formula; space group; method; remark; result
Nb2VS4; Pc; r2SCAN+rVV10; -; total spin moment 0.00 μB/formula unit
Ti9C4O2; P-3c1; r2SCAN; the magnetic order is undecided; net magnetic moment 0.77 μB per formula unit
monoclinic Gd2MoO6; -; r2SCAN; -; magnetic moment 0.00 μB per formula unit
SrMnInP (strontium manganese indium phosphide); P4/nmm; PBEsol; another spin order may be lower; magnetic moment 0.96 μB per formula unit
Mg8Al intermetallic; C2/m; r2SCAN+rVV10; -; net magnetic moment per f.u. 0.00 μB
TaFePt6 intermetallic; P4/mmm; r2SCAN; -; total spin moment per formula unit 0.00 μB
KTlCl4 (potassium thallium chloride); I-4; r2SCAN+rVV10; -; total spin moment 0.00 μB/formula unit
TiMn2SiC2; P63/mmc; r2SCAN; -; magnetic moment 0.00 μB/formula unit
1T-TiSe2; P-3m1; r2SCAN; -; total spin moment 0.00 μB/formula unit
MnNi3Co intermetallic; I4mm; PBEsol; another spin order may be lower; total magnetic moment 6.83 μB/formula unit
RbLaFe4As4 (rubidium lanthanum iron arsenide); P4/mmm; r2SCAN; -; net magnetic moment 0.00 μB per formula unit
K2CaPb(CO3)2F2; Pmm2; rev-vdW-DF2; -; net magnetisation 0.00 μB per formula unit
RbKRu2S4 (rubidium potassium ruthenium sulfide); C2; r2SCAN+rVV10; -; net moment 0.00 μB/formula unit
Mn2CP2O2; C2/m; LDA; -; total magnetic moment per formula unit 0.00 μB
anhydrous copper nitroprusside (CuFeON(CN)5); -; r2SCAN; -; magnetic moment 0.00 μB per formula unit
NbTi3O8 (niobium titanium oxide); C2/m; revTPSS; other calculations of this phase find no net moment; magnetic moment 0.79 μB/formula unit
L21 Fe2TiGa; -; r2SCAN+rVV10; the magnetic order is undecided; magnetic moment 3.61 μB/formula unit
half-Heusler TaFeSb; -; r2SCAN; -; total spin moment per formula unit 0.00 μB
PtHfIrO6 (platinum hafnium iridium oxide); Pmn21; r2SCAN; -; total magnetic moment 0.00 μB/formula unit
V2AuGa intermetallic; P4/mmm; r2SCAN; -; net moment 0.00 μB/formula unit
NbTcO4 (niobium technetium oxide); P21; r2SCAN; -; total magnetic moment per formula unit 0.00 μB
cotunnite-type CaF2; -; rev-vdW-DF2; -; net magnetic moment 0.00 μB/formula unit
CrBiS2 (chromium bismuth sulfide); R-3m; HSE06; -; magnetic moment 0.00 μB/formula unit
Sc7U2S10; Pm; r2SCAN; -; total magnetic moment 0.00 μB per formula unit